Simulation summary

DFT (r2SCAN) gives orthorhombic Zr2NiN (Cmcm, no. 63) a degree of current spin polarization (negative when minority-spin dominated) of 0.0 %, a minimum directional plasma frequency of 3.23 eV, a max. eigenvalue of the ωp tensor of 4.35 eV, a bulk resistivity times mean free path, ρ0λ of 12.9 10⁻¹⁶ Ω m², a (ρλ)_min (best transport axis) of 11.2 10⁻¹⁶ Ω m² and a resistivity–mean free path product along the least favorable axis of 16.5 10⁻¹⁶ Ω m².

r²SCAN+rVV10 gives hexagonal Ba2W3As3 (P-6m2, no. 187) a degree of current spin polarization (negative when minority-spin dominated) of 0.0 %, a √⟨v_F²⟩ of 4.75 10⁵ m/s, a minimum directional plasma frequency of 1.05 eV, a bulk resistivity times mean free path, ρ0λ of 72.9 10⁻¹⁶ Ω m², a (ρλ)_min (best transport axis) of 34.7 10⁻¹⁶ Ω m² and a resistivity–mean free path product along the least favorable axis of 162.4 10⁻¹⁶ Ω m².

r²SCAN+rVV10 gives tetragonal Rb3In8 (I4/mmm, no. 139) a degree of current spin polarization (negative when minority-spin dominated) of 0.0 %, a √⟨v_F²⟩ of 6.15 10⁵ m/s, a minimum directional plasma frequency of 1.88 eV, a bulk resistivity times mean free path, ρ0λ of 22.5 10⁻¹⁶ Ω m², a (ρλ)_min (best transport axis) of 17.2 10⁻¹⁶ Ω m² and a resistivity–mean free path product along the least favorable axis of 58.3 10⁻¹⁶ Ω m².

DFT (PBEsol) predicts that rhombohedral BaPaP2 (R-3m, no. 166) has a degree of current spin polarization (negative when minority-spin dominated) of 0.0 %.

r²SCAN+rVV10 gives hexagonal Pt3HgIn2 (P6/mmm, no. 191) a degree of current spin polarization (negative when minority-spin dominated) of 0.0 %, a √⟨v_F²⟩ of 8.65 10⁵ m/s, a minimum directional plasma frequency of 3.87 eV, a bulk resistivity times mean free path, ρ0λ of 14.8 10⁻¹⁶ Ω m², a (ρλ)_min (best transport axis) of 7.9 10⁻¹⁶ Ω m² and a resistivity–mean free path product along the least favorable axis of 26.0 10⁻¹⁶ Ω m².

DFT (r2SCAN) predicts that hexagonal CsNb3Sn5 (P6/mmm, no. 191) has a degree of current spin polarization (negative when minority-spin dominated) of 0.0 %, a minimum directional plasma frequency of 1.34 eV, a max. eigenvalue of the ωp tensor of 4.45 eV, a bulk resistivity times mean free path, ρ0λ of 21.3 10⁻¹⁶ Ω m², a (ρλ)_min (best transport axis) of 14.9 10⁻¹⁶ Ω m² and a resistivity–mean free path product along the least favorable axis of 155.3 10⁻¹⁶ Ω m².

r²SCAN+rVV10 predicts that orthorhombic YAgHg (Pmmm, no. 47) has a degree of current spin polarization (negative when minority-spin dominated) of 0.0 %, a √⟨v_F²⟩ of 5.26 10⁵ m/s, a minimum directional plasma frequency of 3.52 eV, a bulk resistivity times mean free path, ρ0λ of 17.7 10⁻¹⁶ Ω m², a (ρλ)_min (best transport axis) of 13.3 10⁻¹⁶ Ω m² and a resistivity–mean free path product along the least favorable axis of 22.9 10⁻¹⁶ Ω m².

r²SCAN+rVV10 predicts that monoclinic K3Ni2P2 (C2/m, no. 12) has a degree of current spin polarization (negative when minority-spin dominated) of 0.0 %, a √⟨v_F²⟩ of 3.55 10⁵ m/s, a minimum directional plasma frequency of 0.20 eV, a bulk resistivity times mean free path, ρ0λ of 55.1 10⁻¹⁶ Ω m², a (ρλ)_min (best transport axis) of 18.9 10⁻¹⁶ Ω m² and a largest principal value of ωp of 3.36 eV.